Calculated properties

Task: estimate the r²SCAN-L result for the barium tantalum chromium oxide Ba₃Ta₂CrO₉ [P-3m1] (ε_[0001] = +1%, uniaxial).
Answer: net spin moment 0.13 μB/atom